DFT results

Formula, Symmetry, Case, Functional, Result
(11-20) Cd4Se2Te3Zn surface, #160, 4.4 Å thick film, DFT-PBEsol, computed min. direct gap 1.993 eV
Ni7PtGa16S32, C2/m, (001) surface, r2SCAN+rVV10, surface ionization potential 4.08 eV